HSE06 gives the V_Si-S_O complex in α-quartz silica (P3221) a complex binding energy for S_O⁰ + V_Si⁰ ⇌ (S_O–V_Si)⁰ (positive = bound) of 6.76 eV.
r2SCAN with HSE06 band edges predicts that Y_Bi in Y3BiO7 (P-1) (1b lattice site, (x, y, z) = (0, 0, 0.5), host decomposition phases as chemical reservoirs) (remark: further charges may be stable) has a formation energy at the VBM for charge state -1 of 3.33 eV and a formation energy at the VBM for charge state -2 of 4.41 eV.
HSE06 gives ordered Mg0.25Cd0.25Zn0.5O (Pmm2) a theoretical density of 5.315 g/cm3, a mean nearest-neighbour distance of 2.001 Å, a unit cell dimension a of 3.315 Å, a unit-cell parameter b of 6.702 Å, a lattice constant c of 4.661 Å and a mean bond length between the Zn site and its 3 nearest neighbours of 1.993 Å.
r²SCAN gives Sc5Ru6Si (Immm) a CIELAB lightness L* of 69, a CIE a* of -3, a CIELAB yellow-blue coordinate b* of -4 and a chroma C* of 5.
r²SCAN predicts that Pb2OsO5 (Immm) has a magnetic moment of 0.0 μ_B/atom.
r²SCAN gives LaPtGe3 (I4mm) an electric field gradient asymmetry η at the lanthanum nucleus of 0.00.
r²SCAN predicts that V6Ru5Pt (Cmmm) has a V 3d PDOS at E_F (states/eV/V atom) of 1.23, a Ru 4d PDOS at E_F (states/eV/Ru atom) of 0.65 and a Pt 5d PDOS at E_F (states/eV/Pt atom) of 0.39.
GGA-PBEsol gives PtPdAgB (R3m) a DOS near E_F (about ±0.2 eV) of 0.215 states/eV per atom, a ⟨v_F⟩ of 7.649 10⁵ m/s, a G_VRH of 33.58 GPa, a VRH Young's modulus of 93.80 GPa, a second-order elastic constant C11 of 172.4 GPa and a second-order elastic constant C12 of 120.1 GPa.
r²SCAN gives NZP-type KHf2(PO4)3 a V_zz at the K nucleus of -2.91 ×10²¹ V/m², an electric field gradient asymmetry η at the potassium nucleus of 0.00, a modulus of the potassium nuclear quadrupole coupling e²Qq/h of 4.25 MHz, a position of the highest-frequency peak in the potassium NQR spectrum of 2.12 MHz, a V_zz at the Hf nucleus of -4.31 ×10²¹ V/m² and an electric field gradient asymmetry η at the hafnium nucleus of 0.00.
HSE06 predicts that ordered Sr2InCu3Sn1.5Ge2.5 (Fmm2) has an enthalpy of formation of -0.4 eV per atom.
HSE06 predicts that the half-Heusler ScPdSb (111) surface (F-43m) (Sb termination above Pd, from the bulk band edges) has an E_vac − E_CBM of 4.5 eV.
r2SCAN+rVV10 with HSE06 band edges gives the monoclinic Pt3Si(10-1)/tetragonal CuBSe2(101) interface (remark: this method failed a lab check: a barrier's change between two metals on one substrate) an n-type SBH of 1.78 eV and a p-type SBH of 0.564 eV.
r²SCAN gives ZrInAl (I41/amd) (remark: metallic, and in good metals electrons carry most of the heat) a Pugh's ratio B/G of 1.48, a v_l of 5.42 km s⁻¹, a v_t of 3.23 km s⁻¹, a Debye sound velocity v_D of 3.58 km s⁻¹, a T_Debye of 393 K and a minimum lattice thermal conductivity κ_min of 0.90 W/m-K.
GGA-PBEsol predicts that neutral V_Ta (next to 7 Ta and 7 W) in Ta7W5 (Cmmm) (W-rich environment, 24 atoms per supercell) has a formation energy E_f of 4.1 eV.
HSE06 gives CsCeNb2O7 (P4/mmm) a calculated band-gap energy of 2.1 eV.
r2SCAN+rVV10 with HSE06 band edges gives Ge_P in AsP (C2/m) (at the allowed chemical potentials that minimize its formation energy) (remark: further charges may be stable) a defect formation enthalpy with the Fermi energy at midgap of 0.22 eV.
r²SCAN predicts that fluorite-type zirconium dihydride has a N(E_F) of 0.52 per eV per atom.
r²SCAN gives BaLaRh4 (F-43m) a root mean square electron velocity on the Fermi surface of 0.43 ×10⁶ m/s, an Allen–Dynes logarithmically averaged phonon energy of 12 meV, a coupling-weighted RMS phonon energy of 13 meV, a λ⟨(ħω)²⟩ of 87 meV², a median phonon energy weighted by α²F(ω)/ω of 12 meV and a high-energy cut-off of the phonon spectrum of 26 meV.
r²SCAN predicts that Sr2AgF8 (Immm) has a ∂E_g/∂p of -39.4 meV/GPa, a calculated dE_g/d ln V of 2.38 eV, a calculated hydrostatic deformation potential of the lowest direct gap (dE/d ln V) of 2.38 eV, a fractional change in magnetic moment per fractional change in volume of 0.26 and an incompressibility K of 60.5 GPa.
r2SCAN+rVV10 predicts that Tl2BiPuSe4 (P2/m) has a magnitude of the Pu spin magnetic moment with spin-orbit coupling of 4.62 Bohr magnetons.
r²SCAN predicts that Cr3GeC (Cmcm) has a bulk modulus B of 140 GPa.
rev-vdW-DF2 predicts that Ca2MnI6 (P-31m) has an atomic volume of 38 Å^3/atom.
r2SCAN+rVV10 predicts that P41212 SiO2(100) on Fd-3m Si(111), fit 2 has a shortest distance across the interface of 1.66 Å.
r2SCAN shifted to the HSE06 gap gives LaTaPt2Sn2 (Pmn21) a calculated absorption threshold measured from the band-gap energy of 0.22 eV, a photon energy at which the direct absorption coefficient reaches 10 μm⁻¹ of 1.57 eV, an absorption coefficient at 589 nm from direct transitions of 51 per μm and an ideal solar conversion efficiency of a 0.5 micron thick PV cell without phonon-assisted absorption of 25.4 %.
r²SCAN gives Ba9Sn3N2 (P-3m1) an enthalpy of formation of -0.8 eV per atom.
r²SCAN gives Ta3Mo (Immm) a second-highest principal plasma energy divided by the highest of 0.85, a solar absorptance of a flat surface of 36 %, a daylight transmittance at a film thickness of 200 nm of 0.00 %, a negative of the ratio of the real to the imaginary part of the permittivity at 555 nm of 0.00, a R(555 nm) of 51 % and a reflectance difference between polarizations at 555 nm of 5 points.
r²SCAN gives Y2In3Sn3 (Pmmm) an enthalpy of formation of -0.5 eV per atom.
r2SCAN with spin–orbit coupling predicts that BaAs2P (C2/m) (remark: The undoped crystal's own electrons and holes change the coefficient by 10 μV/K or more up to 10¹⁸ per cm³ at 600 K and up to 10¹⁹ at 900 K, and the second set's often at heavier doping and lower temperature too. Those values, of which some even have their sign reversed, hang on the gap, and on giving electrons and holes the same relaxation time. r2SCAN usually makes a gap too narrow. HSE06 gives these bands a gap of 0.91 eV) has an electrical conductivity per relaxation time σ/τ of the undoped material in its most conductive direction at room temperature of 2.2e-05 ×10¹⁸ per Ω m s, an electrical conductivity per relaxation time σ/τ of the undoped material in its most conductive direction at 600 K of 0.024 ×10¹⁸ per Ω m s, an electrical conductivity per relaxation time σ/τ of the undoped material in its most conductive direction at 900 K of 0.32 ×10¹⁸ per Ω m s, a second-largest principal value of intrinsic σ/τ at room temperature of 6.9e-06 ×10¹⁸ per Ω m s, a second-largest principal value of intrinsic σ/τ at 600 K of 0.0090 ×10¹⁸ per Ω m s and a second-largest principal value of intrinsic σ/τ at 900 K of 0.14 ×10¹⁸ per Ω m s.
HSE06 predicts that NiGeTeO6 (P42nm) has an enthalpy of formation of -1.3 eV per atom.
r²SCAN predicts that Fe12GaSi3 (R-3m) has a minimum anti-site pair energy of -0.04 eV.
GGA-PBEsol gives LiCu4O5 (I4/m) a theoretical density of 6.43 g/cm3 and a DOS(E_F) of 0.66 per eV per atom.
r2SCAN+rVV10 with HSE06 band edges gives H_i in AgZn2AlTe4 (I-42m) (at the allowed chemical potentials that minimize its formation energy) a formation energy at the VBM for charge state +1 of 1.10 eV and a formation energy at the VBM for charge state -1 of 2.90 eV.